Computed values

wolframite-type scandium tantalate was studied in r²SCANh, where its total spin moment per formula unit equals 0.00 μB. SrEuSe2 (space group P-3m1, No. 164) was studied in DFT (r2SCAN), where its magnetic moment equals 7.0 μB/formula unit. MnFe3N5 (space group P3m1, No. 156) was studied in DFT (r2SCAN) (remark: the magnetic order is undecided), where its magnetic moment equals 2.95 μB/formula unit. Within PBEsol+U, Ba2NiO4 (space group Fd-3m) (remark: another spin order may be lower) is found to have a magnetic moment per formula unit of 4.00 μB. Within r²SCAN+rVV10, MgHg2S3 (space group Imm2) is found to have a magnetic moment of 0.00 μB/formula unit. manganese(II) fluoride (space group P4/nbm, No. 125) was studied in optB88-vdW, where its magnetic moment per formula unit equals 0.02 μB. Within DFT (r2SCAN), CdAl4Sb4S (space group R3m) is found to have a magnetic moment of 0.00 μB/formula unit. Within DFT (LDA), RhCo2Ni (space group I4/mmm) is found to have a total magnetic moment of 4.88 μB per formula unit. Lu8PdGe3O20 (space group P1) was studied in DFT (r2SCAN), where its magnetic moment per formula unit equals 0.00 μB. cadmium telluromolybdate (space group P-421m, No. 113) was studied in r²SCAN+D4, where its magnetic moment per formula unit equals 0.00 μB. Within DFT-PBEsol, cubic perovskite strontium cobaltite is found to have a net magnetisation of 2.48 μB per formula unit. Within DFT-PBEsol, NiFe (space group R-3m, No. 166) is found to have a magnetic moment of 3.11 μB per formula unit. Within DFT (LDA), Ba2Cu2CoO2Se2 (space group I4/mmm, No. 139) (remark: another spin order may be lower) is found to have a net moment m per formula unit of 2.25 Bohr magnetons. K3Cu2HP4O14 (space group P-1, No. 2) was studied in DFT (r2SCAN), where its net magnetic moment equals 0.00 μB/formula unit. Within DFT (r2SCAN), Cr(OH)2 (space group I4122, No. 98) is found to have a total spin moment of 0.00 μB per formula unit. LaSbSiO6 (space group P6322, No. 182) was studied in DFT (r2SCAN), where its net magnetic moment equals 0.00 μB/formula unit. CsGaSi7Te12 (space group P1, No. 1) was studied in DFT-PBEsol, where its magnetic moment equals 0.00 μB/formula unit. Within hybrid DFT (HSE06), MnReIr8 (space group P4/m, No. 83) (remark: another spin order may be lower) is found to have a magnetic moment of 3.80 μB/formula unit. Within DFT (r2SCAN), Ir4Be3Si (space group I4/mmm, No. 139) is found to have a magnetic moment of 0.00 μB per formula unit. Rb2CuPdCl5 (space group P4/mmm, No. 123) was studied in hybrid DFT (HSE06), where its total magnetic moment equals 0.00 μB/formula unit. Sc2NiGa (space group Fm-3m) was studied in DFT (r2SCAN), where its total magnetic moment equals 0.00 μB/formula unit. Within DFT-PBEsol, Ta3MnRh4 (space group I4/mmm) (remark: another spin order may be lower) is found to have a magnetic moment of 2.38 μB per formula unit. Within DFT (r2SCAN), MnPd9Ga2 (space group P4/mmm) is found to have a magnetic moment of 0.00 μB per formula unit. yttrium monocarbide (space group C2/m, No. 12) was studied in r²SCAN+rVV10 (remark: the magnetic order is undecided), where its total spin moment equals 0.1 μB/formula unit.